Calculated properties

| Crystal | Space group | Functional | Shear modulus [GPa] | Young's modulus [GPa] | Poisson ratio | Density [g/cm³] | Hydrostatic bulk modulus [GPa] | Universal anisotropy index |
|---|---|---|---|---|---|---|---|---|
| Ga4 Sn1 | C2/m, monoclinic | DFT-r2SCAN | 13.3 | 36.8 | 0.38 | 6.21 | 50.8 | 0.33 |